First-principles data

| compound | space group | theory | remark | result |
|---|---|---|---|---|
| Ti-Co-Al compound TiCoAl5 | P4/mmm, no. 123 | SCAN | - | cell volume V (7 atoms) 104.5 Å³ |
| Co-Pd-Cu-Zn compound Co2Pd3CuZn6 | P-3m1, no. 164 | PBEsol | - | cell volume 153.2 Å³; number of formula units Z 1; volume per atom 12.77 Å³ |
| ordered PtS0.5Se1.5 | P-3m1, no. 164 | BEEF-vdW | doubtful: it relaxed to a cell whose proportions differ from the given one's by over 8% | volume of the unit cell (12 atoms) 283.3 Å³ |
| Ga2In5Sb3As4 | R3m, no. 160 | PET-OMAD-S (machine-learned potential) | - | unit cell volume (hexagonal axes, Z = 3) 1229 Å³ |
| Ca-Au compound CaAu5 | F-43m, no. 216 | PBEsol | - | volume of the unit cell 460.1 Å³; number of formula units Z 4 |
| Al3PAs2 | Immm | GFN1-xTB (tight binding) | - | volume of the conventional unit cell (Z = 2) 199.9 Å³ |
| WAs (tungsten arsenide) | I4_1md, no. 109 | CHGNet 0.3.0 (machine-learned potential) | - | volume of the unit cell (Z = 4) 131.8 Å³ |
| CdHgSe2 | P3m1 | PET-OMAD-S (machine-learned potential) | - | unit cell volume 113.9 Å³; number of atoms in the cell 4 |